DFT (r2SCAN) gives Sc3Ag3Ge2Si in P-62m a lightness in the CIE L*a*b* color space of 75, a CIE a* of -1, a CIELAB yellow-blue coordinate b* of 1 and a C* (CIELAB color) of 1.
r2SCAN+rVV10 predicts that Tl3CuNb2Se12 in P21/c has a calculated band gap E_g of 1.2 eV.
r2SCAN+rVV10 predicts that AuSnSb2 in Cmmm (remark: metallic, and in good metals electrons carry most of the heat) has a ratio of bulk modulus to shear modulus of 2.89, a longitudinal elastic wave velocity (v_l) of 3.38 km s⁻¹, a transverse elastic wave velocity v_t of 1.64 km s⁻¹, a mean acoustic wave velocity of 1.85 km s⁻¹, a Debye characteristic temperature of 187 K and a theoretical minimum κ_L of 0.43 W m-1 K-1.
DFT (r2SCAN) gives Mg2MoO4(SeO3) in P21 a zz component of the Mo electric-field-gradient tensor in its principal axis system of -3.64 ×10²¹ V/m², a Mo-site field-gradient asymmetry parameter of 0.87, a Mo quadrupolar coupling magnitude of 1.94 MHz, a frequency of the uppermost Mo NQR line of 0.523 MHz, a zz component of the Se electric-field-gradient tensor in its principal axis system of -36.5 ×10²¹ V/m² and a Se-site field-gradient asymmetry parameter of 0.05.